Simulation summary

Calculations on monoclinic TiP₄O₁₂ (C2/c) with HSE06 yield a calculated minimum direct band gap of 4.21 eV and a calculated band gap in the presence of spin-orbit coupling of 4.19 eV.